First-principles data

## VNb2N3 in R32
r²SCAN results
unit-cell volume (hexagonal axes): 182.7 Å³
number of formula units Z: 3

## NaSbTe2 in I41/amd
r²SCAN+rVV10 results
unit-cell volume (16 atoms): 484.2 Å³
volume per atom: 30.26 Å³

## W2SrO6 in C2/m
r²SCAN results
unit-cell volume: 252.2 Å³
number of atoms in the cell: 18
volume per atom: 14.01 Å³

## rocksalt MnO
r²SCAN results
remark: not the ground state
unit-cell volume (8 atoms): 88.23 Å³

## WTa7 in Im-3m
PBE results
unit-cell volume (16 atoms): 286.4 Å³
volume per atom: 17.90 Å³

## ZrTe2 in P-3m1
rev-vdW-DF2 results
unit-cell volume (3 atoms): 89.70 Å³
volume per atom: 29.90 Å³

## Mg3CdSe4 in Pmm2
r²SCAN results
unit-cell volume: 215.2 Å³
number of formula units Z: 1

## PbSnSeTe in C2
PET-OMat-S (machine-learned potential) results
unit-cell volume (Z = 4): 517.1 Å³

## SnCdK2O4 in C2
r²SCAN results
unit-cell volume (16 atoms): 284.6 Å³
volume per atom: 17.79 Å³

## Li2AgAuSnS4 in I222
PET-OMAD-S+D3(BJ) (machine-learned potential) results
remark: doubtful: it relaxed to a cell whose proportions differ from the given one's by over 8%
unit-cell volume (Z = 2): 337.3 Å³
volume per atom: 18.74 Å³

## GaTi2Hf in P4/mmm
optB88-vdW results
unit-cell volume: 69.89 Å³
number of formula units Z: 1

## PuMnKBr6 in P-31c
r²SCAN+U+rVV10 results
unit-cell volume: 615.4 Å³
number of formula units Z: 2